Compound, Space group, Method, Remark, Result
Nd₃CoAlS₇, P6₃, r2SCAN, 4f levels left out, E_hull 12 meV atom⁻¹; density 4.69 g/cm^3; net moment of the non-4f electrons 0.00 μB per formula unit
Rb₂CeCuCl₈, P-1, r2SCAN+U+rVV10, -, E_hull 62 meV atom⁻¹; density 3.01 g/cm^3
KCuNiF6, Imma, r2SCAN+U, -, E_hull 20 meV atom⁻¹; density 3.59 g/cm^3
Sr3CaF8, I4/mmm, r2SCAN, -, E_hull 10 meV atom⁻¹; atomisation energy per atom 5.44 eV atom⁻¹; density 4.07 g/cm^3
SrRuF₅, C2/c, r2SCAN, -, E_hull 51 meV atom⁻¹; atomisation energy per atom 4.64 eV atom⁻¹; density 4.04 g/cm^3
C₃₈H₃₄N₆O₂, P-1, r2SCAN+rVV10, -, E_hull 233 meV atom⁻¹; atomisation energy per atom 5.09 eV atom⁻¹; density 1.31 g/cm^3
Na2ClF, P4/nmm, r2SCAN, -, E_hull 51 meV atom⁻¹; atomisation energy per atom 3.56 eV atom⁻¹; density 2.31 g/cm^3
TcH₃C₂O₂Cl₂, P-1, r2SCAN+rVV10, -, E_hull 75 meV atom⁻¹; atomisation energy per atom 4.55 eV atom⁻¹; density 2.83 g/cm^3